DFT results

At the HSE06 level, MgP₂ in I4₁22, No. 98 shows an energy of formation of -0.45 eV/atom.
According to PBEsol, Ti2Hf3CN4 in P-6m2 has an energy of formation of -1.23 eV/atom.